DFT results

At the r2SCAN+U level, Mg$_{30}$ZnMnO$_{32}$ (P4/mmm, #123) shows a m* of holes parallel to the (001) plane of 50 mₑ and a m$_{h}$* along c of 1.2 mₑ.